VSe2 (Cmce, no. 64), isolated sheet, 2 layers by rVV10 → cleavage energy 0.46 J/m²
MoSSe (Pnnm, no. 58), isolated sheet, 1 layer by HSE06+D3 → cleavage energy 0.34 J/m²
HfTiS4 (C2/m, no. 12), isolated sheet, 3 layers by HSE06+D3 → cleavage energy 0.28 J/m²
BiSbS2I2 (Pmn21, no. 31), isolated sheet, 1 layer by PET-OMat-S+D3(BJ) (machine-learned potential) → cleavage energy 0.43 J/m²
Hf2Ti2VSe10 (C2/m, no. 12), isolated sheet, 2 layers by r2SCAN+D3(BJ) → cleavage energy 0.40 J/m²
Ag2RhBr6 (P-31m, no. 162), isolated sheet, 1 layer by rVV10 → cleavage energy 0.31 J/m²
Bi2Sb4S3Te6 (Cm, no. 8), isolated sheet, 2 layers by r2SCAN+D3(BJ) → cleavage energy 0.30 J/m²
Pt3TeS2Se3 (Cm, no. 8), isolated sheet, 1 layer by rVV10 → cleavage energy 0.49 J/m²